{"formula": "Mn2NiRh5", "sg": "Pbam", "xc": "r2SCAN meta-GGA", "net moment [μB/formula unit]": 0.00}
{"formula": "KEuGeS4", "sg": "P21", "xc": "r2SCAN+rVV10", "total magnetic moment [μB per formula unit]": 6.00}